DFT results

When GeN4SiZn2 (space group P21, No. 4) is calculated with r²SCAN, the upper-bound estimate of the polarization reversal barrier Eb is 341 meV atom⁻¹, the intrinsic coercive field Ec (upper bound) is 61.0 MV/cm and the energy of the nonpolar reference structure relative to the polar phase is 341 meV atom⁻¹.

We ran HSE on Cd3MgSe4 (space group P3m1, No. 156) and found that its calculated direct band gap is 1.882 eV.

We ran r²SCAN + spin-orbit coupling on Al2SeSi (space group I-42d, No. 122) and found that its 900 K intrinsic carrier concentration is 2.1e+16 cm⁻³.

We ran r²SCAN on BaZnGeO4 (space group P63) and found that its heat of formation is -2.26 eV per atom.

We ran r²SCAN+rVV10 on amorphous Si41Al38Ca21 oxide (remark: a learned potential made the glass; this method failed its lab check; its conductivities tend to be low) and found that its Allen-Feldman thermal conductivity at 600 K is 1.16 W m-1 K-1.

We ran r²SCAN+U on Br2I4Tl2U (space group C2/m, No. 12) and found that its Tl 6s orbital occupancy per atom is 2.0, its occupied Tl 6s band centre relative to the VBM is -4.14 eV, its Tl 6p orbital occupancy per atom is 0.8, its U 6d orbital occupancy per atom is 2.3, its U 5f orbital occupancy per atom is 2.8 and its occupied U 5f band centre relative to the VBM is -0.72 eV.

When In3O7V (space group Cmcm, No. 63) is calculated with r²SCAN, the density ρ is 6.40 g/cm^3, the energy relative to the most stable decomposition products is 66 meV atom⁻¹ and the E_coh per atom is 4.91 eV per atom.

We ran r²SCAN on CuCr4GeS8 (space group F-43m) and found that its shear modulus of elasticity is 36.1 GPa, its elastic modulus (E) is 95.0 GPa, its Poisson ratio (ν) is 0.31, its density ρ is 4.00 g/cm^3, its hydrostatic bulk modulus is 85.0 GPa and its A^U is 0.01.

When gamma-AlTi (space group P4/mmm, No. 123) is calculated with r²SCAN+D3, the C33 is 191 GPa, the C44 is 132 GPa and the C66 is 49.8 GPa.

We ran GGA-PBEsol on AgCo3Ti8 (space group P4/mmm, No. 123) and found that its volume per atom is 14.5 A^3/atom.

When GaIn4Mg3 (space group C2/m, No. 12) is calculated with r²SCAN, the shortest Mg–Ga bond length is 2.80 angstrom, the shortest In–Ga bond length is 2.95 angstrom, the first-neighbor distance r(In–In) is 3.07 angstrom and the shortest Mg–In bond length is 3.09 angstrom.

We ran HSE on Fe_V in CGaV2 MAX phase (Fe doping level: 25%) and found that its near-Fermi-level density of states (DOS, window half-width ≈ 0.4 eV) is 0.281 states/eV per atom, its electron spin polarization in an energy window around EF is -16.12 %, its M_tot per cell is 1.47 μ_B and its maximum local spin moment is 2.640 μ_B.

When Fe2Ge3 (space group R-3c, No. 167) is calculated with r²SCAN, the density ρ is 7.04 g/cm^3.

When O3PrRb3 (space group Imma, No. 74) is calculated with r²SCAN, the Rb 4p orbital occupancy per atom is 5.9, the occupied Rb 4p band centre relative to the VBM is -10.84 eV, the Pr 5d orbital occupancy per atom is 1.5, the occupied Pr 5d band centre relative to the VBM is -1.41 eV, the O 2p orbital occupancy per atom is 5.1 and the occupied O 2p band centre relative to the VBM is -0.97 eV.

We ran r²SCAN+DMFT at 600 K on N5ScTi4 (space group Immm, No. 71) and found that its magnetic-ion contribution to the states at the poorer edge of the DMFT gap (0 if there is no gap or a wide band sets it) is 0.00 %.

When Ga2O7Ti2 (space group P21/c, No. 14) is calculated with the study of doping limits (r²SCAN, against HSE06's band edges), the E_CBM − E_pin for n-type doping is 1.03 eV and the p-type doping limit above the VBM is 1.90 eV.